* rutile NbO2, at p = 2.5 GPa: hybrid DFT (HSE06) average DOS within approximately ±0.2 eV of the Fermi level 0.244 states/eV per atom
* Mo3Al (Fm-3m): vdW-DF-cx average DOS within approximately ±0.2 eV of the Fermi level 0.820 states/eV per atom, ⟨vF⟩ 4.521 10⁵ m/s
* (11-20)-oriented NiTaSi surface (R-3m), thickness t = 5.8 Å: MS-B86bl average DOS within approximately ±0.2 eV of the Fermi level 0.753 states/eV per atom
* Pd2Nb3 (I4/mmm): hybrid DFT (HSE06) average DOS within approximately ±0.2 eV of the Fermi level 0.614 states/eV per atom
* Al3CuFe2 (P4/mmm), +1.5% uniaxial deformation along [110]: DFT (r2SCAN) (remark: doubtful: the cells may be in different spin or electronic states, so their differences needn't come from the stated change) average DOS within approximately ±0.2 eV of the Fermi level 0.568 states/eV per atom, electron spin polarization in an energy window around EF -54.91 %, largest single-site spin moment (m_max) 2.034 μB, strain energy Es 1.241 meV/atom, uniaxial stress (tension positive) -6.555 GPa
* InAg6Sb (P-6m2): MS2 average DOS within approximately ±0.2 eV of the Fermi level 0.266 states/eV per atom
* AgIrSc2 (Fm-3m), same cell size and shape as Sc2IrCu: LAK average DOS within approximately ±0.2 eV of the Fermi level 0.479 states/eV per atom, ⟨vF⟩ 5.303 10⁵ m/s
* MoRbTeO6 (P312): PBEsol+U (remark: doubtful: a missing or small moment may come from starting with too little spin, or none) average DOS within approximately ±0.2 eV of the Fermi level 0.198 states/eV per atom
* Al4Ni2CoW (P4/mmm): LAK average DOS within approximately ±0.2 eV of the Fermi level 0.331 states/eV per atom, electron spin polarization in an energy window around EF 2.46 %, largest single-site spin moment (m_max) 1.581 μB
* Pb2AlYMg (P3m1): LDA (VWN) average DOS within approximately ±0.2 eV of the Fermi level 0.215 states/eV per atom
* RuDySi3 (I4mm): HSE12s (remark: doubtful) average DOS within approximately ±0.2 eV of the Fermi level 0.306 states/eV per atom
* MoZrHfTe6 (P3m1): optPBE-vdW average DOS within approximately ±0.2 eV of the Fermi level 0.445 states/eV per atom
* AlMo4Ti5 (P4/mmm): DFT (LDA) average DOS within approximately ±0.2 eV of the Fermi level 1.343 states/eV per atom
* InCoRuZr (F-43m): AM05 average DOS within approximately ±0.2 eV of the Fermi level 0.188 states/eV per atom, ⟨vF⟩ 3.336 10⁵ m/s
* Bi2O2Te (I4/mmm), +1% uniaxial deformation along [110]: MS2 average DOS within approximately ±0.2 eV of the Fermi level 0.057 states/eV per atom
* Ni3CoZr2Ge3 (Amm2): OFR2 average DOS within approximately ±0.2 eV of the Fermi level 0.661 states/eV per atom
* Zr2Pt2O (P4/mmm): DFT (LDA) average DOS within approximately ±0.2 eV of the Fermi level 0.699 states/eV per atom, GH 61.64 GPa, aggregate Young's modulus Y (VRH) 168.7 GPa, elastic tensor component C11 354.6 GPa, elastic tensor component C12 149.6 GPa, elastic tensor component C13 143.2 GPa
* inverse Heusler SnRuMn2 (F-43m), biaxially strained by -1% in the (111) plane: HISS average DOS within approximately ±0.2 eV of the Fermi level 0.290 states/eV per atom, electron spin polarization in an energy window around EF 42.12 %, largest single-site spin moment (m_max) 4.290 μB
* Pd7Au2 (P-31m): hybrid DFT (HSE06) average DOS within approximately ±0.2 eV of the Fermi level 1.061 states/eV per atom
* (110)-oriented CrW3 surface (Fm-3m), thickness t = 8.7 Å: SCAN+rVV10 (remark: doubtful) average DOS within approximately ±0.2 eV of the Fermi level 0.893 states/eV per atom
* HfP2 (P6/mmm): rev-vdW-DF2 average DOS within approximately ±0.2 eV of the Fermi level 0.642 states/eV per atom, ⟨vF⟩ 7.267 10⁵ m/s
* Pd2NiAu (P3m1): DFT (LDA) average DOS within approximately ±0.2 eV of the Fermi level 1.496 states/eV per atom, ⟨vF⟩ 2.236 10⁵ m/s, electron spin polarization in an energy window around EF -60.31 %, largest single-site spin moment (m_max) 0.735 μB
* LiMg2 (C2/c): DFT-PBEsol average DOS within approximately ±0.2 eV of the Fermi level 0.440 states/eV per atom, direction-averaged Drude plasma frequency 6.427 eV, direction-averaged resistivity scaling figure of merit (ρ0λ) 11.10 10⁻¹⁶ Ω m²
* CoRuWSi3 (Pmm2): vdW-DF-cx average DOS within approximately ±0.2 eV of the Fermi level 0.438 states/eV per atom